DFT results

Q: What does r²SCAN give for Sc6Ge2P3Se in C2/m?
A: The calculated band gap is 0.00 eV.

Task: estimate the r²SCAN result for Ru2PdZn9 in P4/mmm.
Answer: spectral position of the reflectivity minimum 410 nm and dip reflectance 39 %

Task: estimate the r2SCAN+rVV10 result for C9H12BIO5 in P-1.
Answer: C24 1.6 GPa, C25 -4.4 GPa, C26 -7.2 GPa, C34 7.0 GPa, C35 -0.3 GPa and C36 -0.9 GPa

Task: estimate the r²SCAN result for NaZnSiO3(OH) in P212121.
Answer: B/G 2.18, P-wave velocity VP 5.99 km s⁻¹, transverse wave speed cT 3.20 km s⁻¹, mean sound speed 3.57 km s⁻¹, θ_Debye 471 K and minimum phonon thermal conductivity 1.4 W m⁻¹ K⁻¹

Q: What does GW (G0W0 from r2SCAN) give for MgCd2ZnSe4 in I-4?
A: The calculated minimum direct band gap is 2.58 eV, the QP weight at the VBM is 0.78, the Z factor at the conduction band edge is 0.81, the calculated band gap including spin-orbit coupling is 2.47 eV and the calculated lowest direct energy gap with spin–orbit effects is 2.47 eV.

Task: estimate the r²SCAN result for La2NiPdN in P4/mmm.
Answer: net magnetic moment μ 0.08 μB/atom

Task: estimate the r²SCAN result for LaCuAu4Ga2 in R-3m.
Answer: Au 5d orbital occupancy per atom 9.6, EF-referenced center of mass of the occupied Au 5d partial DOS -4.99 eV, Ga 4s orbital occupancy per atom 1.4, EF-referenced center of mass of the occupied Ga 4s partial DOS -6.61 eV, Ga 4p orbital occupancy per atom 2.4 and EF-referenced center of mass of the occupied Ga 4p partial DOS -3.60 eV

Q: What does r2SCAN+rVV10 give for C22H20Br2N4O6S2 in P-1?
A: The C 2p orbital occupancy per atom is 2.8, the occupied C 2p band centre relative to the VBM is -5.04 eV, the H 1s orbital occupancy per atom is 0.6, the occupied H 1s band centre relative to the VBM is -6.42 eV, the O 2p orbital occupancy per atom is 4.7 and the occupied O 2p band centre relative to the VBM is -3.38 eV.